Calculated properties

Q: What does BEEF-vdW give for orthorhombic Pt3 S1 (space group Cmcm, orthorhombic)?
A: The unit-cell volume (16 atoms) is 270.0 Å³.

Task: estimate the MACE-MPA-0 (machine-learned potential) result for orthorhombic Ca1 O2 Pb1 (space group Pmma, orthorhombic).
Answer: unit-cell volume 137.0 Å³ and number of atoms in the cell 8

Q: What does PBEsol give for GeSi3O8 (space group C2)?
A: The unit-cell volume (24 atoms) is 352.7 Å³ and the volume per atom is 14.70 Å³.

Q: What does r2SCAN+rVV10 give for hexagonal Pa1 Rb1 Te3 (space group P6₃/mmc, hexagonal)?
A: The unit-cell volume (Z = 2) is 410.2 Å³.

Task: estimate the MACE-MPA-0+D3(BJ) (machine-learned potential) result for monoclinic ordered In₀.₂₅Ga₀.₇₅Sb₀.₂₅As₀.₇₅ (space group Pm, monoclinic).
Answer: unit-cell volume 206.3 Å³ and number of atoms in the cell 8

Q: What does PBEsol give for tetragonal Ge1 Pd3 (space group I4/mcm, tetragonal)?
A: The unit-cell volume is 232.8 Å³, the number of formula units Z is 4 and the volume per atom is 14.55 Å³.

Task: estimate the r²SCAN result for monoclinic C4 Hf1 N1 Nb1 Ta1 Ti2 (space group Cm, monoclinic).
Answer: unit-cell volume (Z = 2) 218.4 Å³

Q: What does PBEsol give for tetragonal Ru2 Sc1 Zr1 (space group P4/mmm, tetragonal)?
A: The unit-cell volume (Z = 1) is 65.33 Å³.

Task: estimate the B1WC result for cubic C2 N4 Si1 (space group Pn3̄m, cubic).
Answer: unit-cell volume (Z = 2) 292.1 Å³

Q: What does r²SCAN give for rhombohedral ordered LaGa₀.₅Al₀.₅O₃ (space group R3̄, rhombohedral)?
A: The unit-cell volume (hexagonal axes, 30 atoms) is 340.2 Å³ and the volume per atom is 11.34 Å³.

Task: estimate the PET-OMAD-S+D3(BJ) (machine-learned potential) result for orthorhombic Hg3 K3 Rb3 Se1 Te2 (space group Imm2, orthorhombic).
Answer: unit-cell volume (Z = 2) 764.8 Å³ and volume per atom 31.87 Å³

Q: What does r2SCANh give for chalcopyrite copper indium telluride?
A: The unit-cell volume is 483.2 Å³, the number of formula units Z is 4 and the volume per atom is 30.20 Å³.

Q: What does r²SCAN give for LaCu2Si2 (space group I4/mmm)?
A: The unit-cell volume (10 atoms) is 170.3 Å³ and the volume per atom is 17.03 Å³.

Task: estimate the PBE result for YRhAs (space group P-62m).
Answer: unit-cell volume 167.3 Å³ and number of atoms in the cell 9

Task: estimate the r²SCAN result for monoclinic MnO (manganese(II) oxide) (space group P2₁/c, monoclinic).
Answer: unit-cell volume 198.9 Å³, number of atoms in the cell 16 and volume per atom 12.43 Å³

Q: What does PET-OMat-S (machine-learned potential) give for Ba2RhAu (space group R3m)?
A: The unit-cell volume (hexagonal axes, 12 atoms) is 483.0 Å³.

Task: estimate the r²SCAN result for orthorhombic B1 Hf1 Os1 (space group Pmma, orthorhombic).
Answer: unit-cell volume 235.3 Å³ and number of atoms in the cell 18

Task: estimate the rev-vdW-DF2 result for trigonal C1 Ge1 Pb1 Sn1 (space group P3m1, trigonal).
Answer: unit-cell volume 184.6 Å³ and number of formula units Z 2

Q: What does AM05 give for tetragonal Al1 Mo1 Ni2 (space group P4/mmm, tetragonal)?
A: The unit-cell volume is 48.51 Å³ and the number of formula units Z is 1.

Q: What does rev-vdW-DF2 give for monoclinic TiCl₂ (titanium dichloride) (space group Cm, monoclinic) (remark: doubtful: it relaxed to a cell whose proportions differ from the given one's by over 8%)?
A: The unit-cell volume (Z = 2) is 113.3 Å³.

Task: estimate the MACE-MPA-0 (machine-learned potential) result for hexagonal Ba1 Bi1 (space group P6₃/mmc, hexagonal).
Answer: unit-cell volume 184.7 Å³, number of formula units Z 2 and volume per atom 46.18 Å³

Task: estimate the r²SCAN result for orthorhombic Al1 La1 Mg2 (space group Cmcm, orthorhombic).
Answer: unit-cell volume 406.2 Å³, number of formula units Z 4 and volume per atom 25.39 Å³

Task: estimate the EAM (force field) result for tetragonal Ni1 Pd2 Ti1 (space group P4/mmm, tetragonal).
Answer: unit-cell volume 59.23 Å³ and number of atoms in the cell 4

Task: estimate the MACE-MPA-0 (machine-learned potential) result for tetragonal Ba1 Nb1 O6 Pb1 Ta1 (space group I4/mmm, tetragonal).
Answer: unit-cell volume 563.8 Å³ and number of formula units Z 4

Task: estimate the HSE06 result for SrPt5 (space group P6/mmm).
Answer: unit-cell volume (6 atoms) 111.4 Å³

Task: estimate the HSE12s result for HfIrRhIn (space group I-4m2).
Answer: unit-cell volume (8 atoms) 132.8 Å³

Q: What does r²SCAN give for monazite-type strontium chromate?
A: The unit-cell volume is 343.0 Å³ and the number of formula units Z is 4.

Task: estimate the r²SCAN result for monoclinic Ni₂Ge (dinickel germanide) (space group P2₁/m, monoclinic).
Answer: unit-cell volume (Z = 2) 71.88 Å³ and volume per atom 11.98 Å³

Q: What does r2SCAN+rVV10 give for tetragonal Au4 K1 P2 Rb1 (space group I4̄m2, tetragonal)?
A: The unit-cell volume is 483.0 Å³, the number of formula units Z is 2 and the volume per atom is 30.19 Å³.

Q: What does r2SCAN+rVV10 give for hexagonal BN (boron nitride) (space group P6̄m2, hexagonal)?
A: The unit-cell volume (4 atoms) is 34.97 Å³ and the volume per atom is 8.742 Å³.

Q: What does r²SCAN give for Sn2Zr2O (space group P4/mmm)?
A: The unit-cell volume is 99.58 Å³, the number of formula units Z is 1 and the volume per atom is 19.92 Å³.

Q: What does PBEsol give for triclinic Bi4 O11 Ta2 (space group P1̄, triclinic)?
A: The unit-cell volume (Z = 2) is 488.2 Å³ and the volume per atom is 14.36 Å³.